Calculated properties

monoclinic La3Re2O10 (C2/m) | r2SCAN meta-GGA | volume of the unit cell (30 atoms): 400.2 Å³
orthorhombic TaNbP2 (Pmmn) | DFT (PBE) | cell volume: 129.7 Å³ | number of formula units Z: 2
rhombohedral HgZnTe2 (R3m) | HSE06 hybrid DFT | unit cell volume (hexagonal axes): 771.3 Å³ | number of formula units Z: 6
tetragonal Sr3Rh2O7 (I4/mmm) | r2SCAN meta-GGA | unit cell volume (24 atoms): 313.2 Å³
rhombohedral iron(III) fluoride (R32) | r2SCAN+U | unit cell volume (hexagonal axes): 596.6 Å³ | number of atoms in the cell: 48
GeZrO4 (Cmmm) | DFT (PBEsol) | unit cell volume (Z = 2): 133.6 Å³
TiAu2 (I4/mmm) | MS1 | unit cell volume: 99.09 Å³ | number of atoms in the cell: 6 | volume per atom: 16.51 Å³
stannite-type copper zinc germanium selenide | vdW-DF-cx | unit cell volume: 347.8 Å³ | number of atoms in the cell: 16
hexagonal Ni6BPb2 (P-62m) | r2SCAN meta-GGA | conventional cell volume: 118.7 Å³ | number of atoms in the cell: 9
rhombohedral Li2ZrTeO6 (R3) | DFT (PBE) | unit-cell volume (hexagonal axes): 331.8 Å³ | number of formula units Z: 3
tetragonal Co5GeSi4 (P4/m) | r2SCAN meta-GGA | unit cell volume: 107.6 Å³ | number of formula units Z: 1
monoclinic TaMnSi4 (C2/m) | DFT (PBE) | cell volume V (Z = 2): 159.3 Å³ | volume per atom: 13.27 Å³